First-principles data

PBEsol gives ordered Si0.5Ge0.5 (Imm2) a highest zone-centre vibration of the computed cell of 465.4 cm⁻¹.